DFT results

crystal & symmetry & theory & result \\
\hline
Tl$_{5}$Al$_{3}$Se$_{8}$ & P-42m, tetragonal & r2SCAN+rVV10 & conventional cell volume 425.0 Å³; number of atoms in the cell 16 \\
hcp Hf & P63/mmc & B3LYP & conventional cell volume 46.22 Å³; number of atoms in the cell 2; volume per atom 23.11 Å³ \\
K$_{4}$I$_{3}$Cl & Pm-3m, cubic & PBE+SOC & conventional cell volume 344.5 Å³; number of formula units Z 1; volume per atom 43.07 Å³ \\
gamma-manganese dioxide & C2/m, monoclinic & r2SCAN+U & conventional cell volume 174.4 Å³; number of atoms in the cell 18 \\
vanadium pentoxide (V$_{2}$O$_{5}$) & P4/n, tetragonal & HSE06 & conventional cell volume 195.6 Å³; number of atoms in the cell 14 \\
Ti$_{2}$TaB$_{6}$ & P6/mmm, hexagonal & PBE & conventional cell volume 79.02 Å³; number of atoms in the cell 9 \\
Mo4SSeTe6 & Pm & PBE+D3(BJ) & conventional cell volume 271.2 Å³; number of atoms in the cell 12 \\
CoPd$_{3}$Ge$_{2}$ & Amm2, orthorhombic & PET-OMat-S (machine-learned potential) & conventional cell volume (12 atoms) 181.8 Å³ \\
Li$_{3}$H$_{3}$I$_{2}$ClBr$_{3}$ & Cm, monoclinic & r²SCAN & conventional cell volume 621.5 Å³; number of formula units Z 2 \\
ZnTi$_{6}$N$_{4}$ & P6$_{3}$/mmc, hexagonal & r²SCAN & conventional cell volume (Z = 2) 255.0 Å³ \\
KSnAlF$_{6}$ & P1, triclinic & r²SCAN & conventional cell volume (Z = 1) 128.9 Å³; volume per atom 14.32 Å³ \\
Ni3Sn4 & C2/m & PBE+D3 & conventional cell volume 247.5 Å³; number of formula units Z 2 \\
FePt$_{2}$ & P6$_{3}$/mmc, hexagonal & PBEsol & conventional cell volume 85.45 Å³; number of formula units Z 2 \\
CaLaCo2N2 & P-4m2 & r²SCAN & conventional cell volume 93.84 Å³; number of atoms in the cell 6 \\
RbOs$_{2}$Se$_{6}$ & Fd-3m, cubic & PBEsol & conventional cell volume (72 atoms) 1926 Å³ \\
IrSn$_{2}$ & Fm-3m, cubic & PBEsol & conventional cell volume 255.7 Å³; number of atoms in the cell 12 \\
WMoSTe$_{3}$ & P2$_{1}$/m, monoclinic & LDA & conventional cell volume 272.2 Å³; number of formula units Z 2; volume per atom 22.68 Å³ \\
Mo$_{3}$Rh$_{2}$Pt & P-6m2, hexagonal & LDA & conventional cell volume (Z = 1) 85.81 Å³ \\
SrIn$_{2}$As$_{2}$ & P6$_{3}$/mmc, hexagonal & r2SCAN0 & conventional cell volume (Z = 2) 280.8 Å³ \\
HfW$_{3}$Mo$_{2}$N$_{6}$ & C2/m, monoclinic & LDA & conventional cell volume (24 atoms) 239.6 Å³ \\
SrAgIn & Imm2, orthorhombic & PBEsol & conventional cell volume (12 atoms) 317.6 Å³ \\
Ti$_{2}$WAl$_{3}$ & Cmmm, orthorhombic & PET-OMAD-S (machine-learned potential) & conventional cell volume (12 atoms) 184.9 Å³ \\
Y2AuAl2 & C2/m & r²SCAN & conventional cell volume 453.0 Å³; number of atoms in the cell 20 \\
dicalcium silicate (Ca$_{2}$SiO$_{4}$) & Fddd, orthorhombic & r²SCAN & conventional cell volume (56 atoms) 733.5 Å³; volume per atom 13.10 Å³ \\
Al2Si2O7 & P21/m & PBEsol & conventional cell volume 225.8 Å³; number of atoms in the cell 22 \\
Ge$_{2}$SnCl$_{4}$F$_{4}$ & C2/m, monoclinic & r2SCAN+rVV10 & conventional cell volume 452.8 Å³; number of atoms in the cell 22 \\
Nb$_{3}$Si$_{5}$C$_{6}$Ge$_{2}$ & P3m1, trigonal & rev-vdW-DF2 & conventional cell volume 214.1 Å³; number of atoms in the cell 16; volume per atom 13.38 Å³ \\
La$_{3}$RuZn$_{2}$ & P4/mmm, tetragonal & HSE06 & conventional cell volume 153.2 Å³; number of formula units Z 1; volume per atom 25.53 Å³ \\
KTa2O4F3 & I4/mmm & r2SCAN+rVV10 & conventional cell volume 253.0 Å³; number of atoms in the cell 20 \\
SrPtCd & Pnma & r²SCAN & conventional cell volume (12 atoms) 291.1 Å³; volume per atom 24.26 Å³ \\
SrGdBi & I4/mmm & PBEsol & conventional cell volume 401.6 Å³; number of formula units Z 4; volume per atom 33.47 Å³ \\
KIrS$_{2}$ & P-3m1, trigonal & PBE & conventional cell volume (Z = 1) 83.00 Å³; volume per atom 20.75 Å³ \\